First-principles data

## Al2Ga2Sb3As (P3m1)
SevenNet-0 (machine-learned potential) results
lowest optical-branch frequency at the BZ center (negative for an imaginary mode): 37.57 cm-1

## D03 AlCu₃, biaxially strained by +1% in the (111) plane
LDA results
lowest optical-branch frequency at the BZ center (negative for an imaginary mode): 163.7 cm-1

## InN₂Sc (C2/m)
MACE-MPA-0 (machine-learned potential) results
lowest optical-branch frequency at the BZ center (negative for an imaginary mode): 108.9 cm-1

## Al₂Ga₂N₅Sc (R3m)
HSE12 results
lowest optical-branch frequency at the BZ center (negative for an imaginary mode): 67.69 cm-1